First-principles data

Task: estimate the SevenNet-l3i5 (machine-learned potential) result for monoclinic Mg3Zn5O8 [Pm, No. 6].
Answer: volume of the conventional unit cell (16 atoms) 197.5 Å³

Q: What does PBEsol give for monoclinic FeCoGa2 [P21, No. 4]?
A: The cell volume is 98.17 Å³ and the number of formula units Z is 2.

Task: estimate the PET-OMat-S (machine-learned potential) result for trigonal Sc3GaAl2N6 [P3m1, No. 156].
Answer: unit cell volume 307.0 Å³ and number of formula units Z 2

Q: What does HSE06 give for rhombohedral Mg2GaSbO6 [R3, No. 146]?
A: The volume of the conventional unit cell (hexagonal axes, Z = 3) is 309.9 Å³.

Q: What does r²SCAN give for RbSc3Ru2Sn [I4/mmm]?
A: The conventional cell volume (28 atoms) is 671.2 Å³ and the volume per atom is 23.97 Å³.

Q: What does PBEsol give for cubic GeCoSi [F-43m, No. 216]?
A: The volume of the conventional unit cell (Z = 4) is 161.8 Å³.

Task: estimate the vdW-DF3-opt2 result for monoclinic tantalum tetrachloride [C2/m, No. 12].
Answer: cell volume V 478.8 Å³ and number of formula units Z 4

Task: estimate the r²SCAN result for monoclinic In7AlP6Sb2 [Pm, No. 6].
Answer: unit cell volume (16 atoms) 434.8 Å³

Q: What does PBEsol give for rhombohedral Ag3SF [R3, No. 146]?
A: The conventional cell volume (hexagonal axes) is 277.9 Å³ and the number of formula units Z is 3.

Task: estimate the MACE-MPA-0 (machine-learned potential) result for orthorhombic Pd2AgCu3 [Fddd, No. 70].
Answer: cell volume 682.1 Å³ and number of atoms in the cell 48

Task: estimate the PBE result for monoclinic InScN2 [C2/m, No. 12].
Answer: cell volume 198.9 Å³, number of atoms in the cell 16 and volume per atom 12.43 Å³

Task: estimate the r²SCAN result for NaTl-type LiGa.
Answer: unit cell volume (Z = 8) 235.2 Å³

Task: estimate the r2SCAN+rVV10 result for orthorhombic ScSn2Bi3 [Pbam, No. 55].
Answer: cell volume V 2096 Å³ and number of atoms in the cell 72

Task: estimate the SevenNet-0 (machine-learned potential) result for PbSrSn2O6 [P4/mmm].
Answer: cell volume 139.6 Å³ and number of formula units Z 1

Task: estimate the r2SCAN+rVV10 result for hexagonal Rb2Te2 [P-62m, No. 189].
Answer: conventional cell volume 559.6 Å³ and number of formula units Z 3

Task: estimate the r2SCAN+rVV10 result for cubic Ba16OTe15 [Im-3m, No. 229].
Answer: cell volume 2674 Å³ and number of atoms in the cell 64

Task: estimate the r²SCAN result for CuZr3S6 [R-3].
Answer: unit cell volume (hexagonal axes, 30 atoms) 609.9 Å³

Q: What does r2SCAN+U give for La2CoSnO6 [P21/c]?
A: The cell volume V (Z = 2) is 262.8 Å³.

Task: estimate the r²SCAN result for orthorhombic HfAgIn [Cmcm, No. 63].
Answer: unit cell volume 238.9 Å³, number of formula units Z 4 and volume per atom 19.91 Å³

Task: estimate the PBEsol result for monoclinic CsRbLi2HfSe4 [P2, No. 3].
Answer: cell volume V (9 atoms) 269.0 Å³

Q: What does HSE06 give for CuCrO4 [Cmcm]?
A: The unit cell volume is 291.8 Å³ and the number of formula units Z is 4.

Task: estimate the r²SCAN result for tetragonal SrAcCo2O6 [I-4m2, No. 119].
Answer: unit cell volume 229.6 Å³, number of formula units Z 2 and volume per atom 11.48 Å³

Task: estimate the r2SCAN+U+rVV10 result for monoclinic molybdenum triiodide [P21/m, No. 11].
Answer: conventional cell volume 1805 Å³, number of atoms in the cell 48 and volume per atom 37.61 Å³

Task: estimate the PBEsol result for ZnAl2SnN4 [I-42m].
Answer: unit cell volume 189.4 Å³, number of formula units Z 2 and volume per atom 11.84 Å³